First-principles data

ilmenite-type TlSbO3, T/K = 600; r2SCAN+rVV10; lattice thermal conductivity: 1.8 W/(m K); isotopically pure lattice thermal conductivity: 1.8 W/(m K); lattice thermal conductivity in 100 nm grains: 1.6 W/(m K); lattice thermal diffusivity: 0.79 mm²/s; isochoric heat capacity: 2.24 MJ/(m³ K); heat capacity weighted anharmonic linewidth percent of frequency: 3.3
Mo2SeS3 in P3m1, neutral S vacancy, S-rich; HSE06+D3; formation energy: 3.5 eV
tin disulfide (SnS2) in R-3m; r2SCAN+rVV10 and r2SCAN; mean longitudinal polar phonon: 37 meV
Sr2Ga2Sn3 in Cmcm; r²SCAN; field gradient Vzz (Ga): -3.26 ×10²¹ V/m²; field gradient's asymmetry (Ga): 0.51; quadrupole coupling size (Ga): 13.5 MHz; highest NQR line (Ga): 7.03 MHz
Bi2Ca4O in P21/m; r2SCAN+rVV10 shifted to the HSE06 gap; refractive index at 589 nm (nearly perpendicular to the ab plane): 3.73; refractive index at 589 nm (along b): 3.72; refractive index at 589 nm (at 6° from a): 4.08
half-Heusler FeTiTe; r²SCAN; volume: 17 Å³/atom
C8H16N2O4 in P21/c; r2SCAN+rVV10 shifted to the HSE06 gap; refractive index at 589 nm (along a): 1.55; refractive index at 589 nm (perpendicular to the ab plane): 1.63; refractive index at 589 nm (along b): 1.68
MnLiP2S6 in C2; r2SCAN+rVV10; mean Bader basin volume (Li): 3.6 Å³; mean Bader basin volume (Mn): 10.5 Å³; mean Bader basin volume (P): 10.7 Å³; mean Bader basin volume (S): 27.2 Å³
C15H14ClN in Cc; r2SCAN+rVV10; computed least direct gap: 2.67 eV
TiLuF6 in Immm; HSE06; sizes of the largest moments within atomic spheres (Ti): 0.73 μB
FePt12In3 in P4/mmm; PBEsol; transverse speed of sound in a polycrystal: 2.048 km/s; elastic Debye temperature: 274.9 K
Ti2TaN3 in R32; r2SCAN+SOC; density of states within about 0.2 eV of the Fermi level: 0.752 states/eV per atom